Compound & Symmetry & Theory & Result \\
\hline
LuWO4 & P-1 & HSE06 & cell volume V 148.9 Å³; number of atoms in the cell 12 \\
FeN & I4/mmm & optB86b-vdW & unit cell volume 33.01 Å³; number of formula units Z 2; volume per atom 8.251 Å³ \\
Al$_{2}$BP$_{3}$ & P3m1 & PET-OMAD-S (machine-learned potential) & volume of the unit cell (Z = 1) 104.4 Å³ \\
Cu$_{5}$In & P$\bar{6}$m2 & MACE-MPA-0 (machine-learned potential) & conventional cell volume 85.99 Å³; number of atoms in the cell 6 \\